Computed values

Within PBEsol+DMFT, AgPd5Se (space group #123) is found to have an electronic heat capacity coefficient γ of 7.917 mJ/(mol K²). Pd3Co4Ni (space group Pm) was studied in PBEsol+DMFT, where its electronic heat capacity coefficient γ equals 238.56 mJ/(mol K²). Within PBEsol+DMFT, VCoSi2 (space group P4/nmm) is found to have an electronic heat capacity coefficient γ of 7.856 mJ/(mol K²). CsCl-type AlFe (+2% [110] uniaxial strain, lateral dimensions fixed) was studied in PBEsol+DMFT, where its electronic heat capacity coefficient γ equals 12.038 mJ/(mol K²).